DFT results

DFT-r2SCAN gives hafnium manganese germanide (HfMn6Ge6) (P6/mmm, #191) a thermal expansion at 300 K (a) of 13.8 ppm/K, a thermal expansion at 300 K (b) of 13.8 ppm/K and a thermal expansion at 300 K (c) of 9.1 ppm/K.